Calculated properties

VNiRuGa (#216) / DFT (r2SCAN) / ΔE_hull: 52 meV atom⁻¹ / cohesive energy of the solid: 5.00 eV per atom / total density of states (TDOS) at EF: 0.16 per eV per atom / band-structure Sommerfeld coefficient γ_band: 1.48 mJ/(mol K²) / mass density: 9.08 g/cm3
SmTl (#221) / DFT (r2SCAN) (remark: 4f levels left out) / total density of states (TDOS) at EF: 0.61 per eV per atom / band-structure Sommerfeld coefficient γ_band: 2.90 mJ/(mol K²) / mass density: 10.44 g/cm3 / electronic density of states N(EF) with SO coupling: 0.61 per eV per atom
K2Ba2Mg7Ga4F24 (#227) / r2SCAN, quasi-harmonic to first order, at constant pressure, with the electrons' part, if any / constant-pressure heat capacity Cp at 300 K computed with the r2SCAN functional: 881 J/(mol K)
La3Si2 (Immm) / DFT (r2SCAN) / ΔE_hull: 54 meV atom⁻¹ / cohesive energy of the solid: 4.89 eV per atom / total density of states (TDOS) at EF: 0.72 per eV per atom / band-structure Sommerfeld coefficient γ_band: 8.50 mJ/(mol K²) / mass density: 5.60 g/cm3 [measured: La3Si2 (P4/mbm): density = 5.633 g/cm³ (X-ray)]